DFT results

At the DFT (PBEsol) level, CrPd₅ (P-62m) shows a current weighted mean free path at 300 K of 2.3 nm and a size of the currents spin polarisation of 0.0 %. At the DFT (PBEsol) level, cubic perovskite SrCoO₃ shows a current weighted mean free path at 300 K of 8.3 nm and a currents spin polarisation towards the majority of 47 %. At the DFT (PBEsol) level, TaFeRu2 (Fm-3m) shows a current weighted mean free path at 300 K of 12 nm and a currents spin polarisation towards the majority of 29 %.